Formula & Symmetry & System & Functional & Remark & Result \\
\hline
Co6PtMo & #123 & - & PBEsol & - & volume 11 Å³/atom \\
CuInSn & R-3m & - & OFR2 & - & density of states within about 0.4 eV of the Fermi level 0.374 states/eV per atom \\
C11H12ClN3S2 & P-1 & - & HSE06 & - & calculated least direct gap 3.41 eV; calculated band gap with spin-orbit coupling 3.34 eV \\
Al4Ag3InCo2 & #38 & - & r2SCAN & - & energy of formation -0.2 eV/atom \\
SrS4O13 & #15 & - & r2SCAN & - & hole mass (at 3° from c) 7.2 m_e; hole mass (at 3° from the normal to the bc plane) 44 m_e \\
Hf3P2 & #62 & neutral P vacancy (V_P), P-rich chemical potential, lattice site 4c, frac. coords. [0.47, 0.25, 0.82] & r2SCAN & - & defect formation energy 4.6 eV \\
VBi6O12 & #148 & - & r2SCAN & - & shear modulus 26 GPa; Young's modulus 70 GPa \\
LiAmC2O6 & #15 & - & r2SCAN & - & effective density of valence states at 300 K 6.8e+20 per cm³; distance to the next valence band of its spin 0.00 eV; distance to the valence top of the other spin 1.64 eV \\
CrBi2TlO6 & #146 & - & HSE06 & - & calculated band gap 2.3 eV \\
AuSrGe & #187 & - & r2SCAN & - & resistivity times mean free path along worst axis 18.1 ×10⁻¹⁶ Ω m² \\
Ba2MgAg6Al & R-3m & - & r2SCAN & - & permittivity at 633 nm (ε1) -13; permittivity at 633 nm (ε2) 11 \\
glassy Ge–As–Te–Se (6 at.% Ge, 10 at.% As, 76 at.% Te and 8 at.% Se) & - & - & r2SCAN+rVV10 & a learned potential made the glass & harmonic heat capacity (500 K) 0.214 J/(g K); harmonic heat capacity (600 K) 0.215 J/(g K) \\